According to HISS+SOC, RbAg2AuSe2 [C2/m, #12] has a conventional cell volume of 388.3 Å³ and a number of atoms in the cell of 12.

At the DFT (r2SCAN) level, HgPbTe2 [P4/mmm, #123] shows a unit cell volume (Z = 1) of 127.1 Å³.

According to GFN1-xTB (tight binding), SnSi3CGe3 [Cm, #8] has a volume of the conventional unit cell (16 atoms) of 322.0 Å³.

According to DFT (r2SCAN), ZrSn2O6 [Pbcn, #60] has a volume of the conventional unit cell of 435.6 Å³ and a number of atoms in the cell of 36.

According to rVV10, Hg2Te2SeS3 [Cm, #8] has a volume of the unit cell of 427.7 Å³ and a number of formula units Z of 2.

According to PET-OMAD-S+D3(BJ) (machine-learned potential), B1 LiBr has a unit-cell volume of 149.4 Å³ and a number of atoms in the cell of 8.

At the DFT (PBEsol) level, ZrC12 [Fm-3m, #225] shows a volume of the unit cell of 361.2 Å³ and a number of formula units Z of 4.

According to DFT (PBEsol), Ta5Mn4Ir [P4/mmm, #123] has a conventional cell volume of 142.6 Å³ and a number of formula units Z of 1.

According to DFT (r2SCAN), LiSmSiO4 [I-4, #82] has a cell volume V of 160.4 Å³, a number of atoms in the cell of 14 and a volume per atom of 11.46 Å³.

At the rev-vdW-DF2 level, Ag2Al2Se2TeS [P1, #1] shows a unit cell volume of 201.7 Å³, a number of formula units Z of 1 and a volume per atom of 25.21 Å³.

At the hybrid DFT (HSE06) level, AlSbO4 [Cmmm, #65] shows a unit cell volume of 121.8 Å³ and a number of atoms in the cell of 12.

At the MACE-MPA-0 (machine-learned potential) level, LiNbO3-type ZnGeO3 [R3c] shows a unit cell volume (hexagonal axes, 30 atoms) of 298.3 Å³.